| Crystal | Space group | System | Functional | Remark | Result |
|---|---|---|---|---|---|
| half-Heusler ZrPtSn | - | temperature: 900, bands: hse06, carriers: holes, doping: 19 | perturbation theory (r²SCAN) | - | clamped-ion permittivity ε_∞ used for AMSET transport calculations 15.6 |
| trigonal Mo2SeS3 | P3m1, no. 156 | - | vdW-DF-cx | - | atomic volume 18.2 A^3/atom |
| pyrite-type PtP2 | Pa-3, no. 205 | - | PET-OMat-S (machine-learned potential) | - | bulk elastic modulus 165 GPa |
| Sb2AsSe2 | C2/m | - | r²SCAN+rVV10 | - | occupied As 4p band center relative to the valence band maximum -3.19 eV; Se 4p PDOS per atom integrated over occupied states 4.5; occupied Se 4p band center relative to the valence band maximum -3.07 eV |
| monoclinic K2C4O2S2·2H2O | P21/c, no. 14 | - | HSE06 hybrid DFT | - | ion-clamped dielectric constant 3.35; optical index n 1.83; refractive index anisotropy (Δn) 0.534; R (below E_g) 0.086; clamped-ion polarisability 23.5 Å³ per formula unit |
| orthorhombic Zr3Ti2Si3 | Pnma, no. 62 | - | r2SCAN meta-GGA | - | rigidity modulus 81 GPa; Young's modulus of elasticity 203 GPa |
| P4/mmm MnPt(110)/P21/m TaSe3(10-1) junction | - | - | r²SCAN+rVV10 | - | ideal work of separation (W_sep) 0.92 J m⁻²; shortest interfacial contact distance 2.52 Å; contact potential -0.68 eV |
| amorphous B70Si30 oxide | - | - | r²SCAN+rVV10 | a learned potential made the glass | average BEC of B 2.22 e; average BEC of O -1.53 e; average BEC of Si 3.27 e |
| trigonal MnS2O6F2 | P-3, no. 147 | - | r²SCAN+U+rVV10 | - | vibrational free energy at 50 K 90 meV atom⁻¹; vibrational free energy at 100 K 88 meV atom⁻¹; vibrational free energy at 200 K 77 meV atom⁻¹; vibrational free energy at 298 K 59 meV atom⁻¹; vibrational free energy at 600 K -27 meV atom⁻¹; vibrational free energy at 1000 K -193 meV atom⁻¹ |
| rhombohedral AgNO3 | R3c, no. 161 | C substituting for O | r²SCAN with HSE06 band edges | - | E(+/0) - E_VBM 0.18 eV; E_CBM - E(+/0) 3.40 eV; E(0/-) - E_VBM 2.35 eV; E_CBM - E(0/-) 1.23 eV |
| monoclinic CsICl4 | C2/c, no. 15 | - | r²SCAN+rVV10 | - | ΔE(VB1–VB2) 0.02 eV |
| Cs2Ni3Se4 | Fmmm | - | r²SCAN + spin-orbit coupling | - | VB spin splitting 0.00 meV; spin-splitting parameter α of the valence band 0.00 eV Å; SOC-induced conduction-band spin splitting 0.00 meV; spin-splitting parameter α of the conduction band 0.00 eV Å |
| trigonal Ac2H2TeS | P-3m1, no. 164 | - | r²SCAN shifted to the HSE06 gap | - | direct absorption edge (α = 1 μm⁻¹) 2.85 eV; calculated absorption onset energy minus bandgap 0.05 eV; direct absorption edge (α = 10 μm⁻¹) 3.79 eV; direct absorption coefficient at 589 nm 0.00 per μm; photovoltaic efficiency limit of a 0.5 μm film from direct optical transitions 6.0 % |
| triclinic PdH2I4 | P-1, no. 2 | - | r²SCAN+rVV10 | - | electron band mass 1.20 m₀ |
| monoclinic Pb2LaNbO6 | C2/m, no. 12 | - | DFT (PBEsol) | - | ΔE_f -2.28 eV/atom |
| tetragonal AgCd2AlS4 | I-42m, no. 121 | - | PET-MAD-S 1.6+D3(BJ) (machine-learned potential) | - | lowest optical-branch frequency at the BZ center (negative for an imaginary mode) 43.66 cm-1 |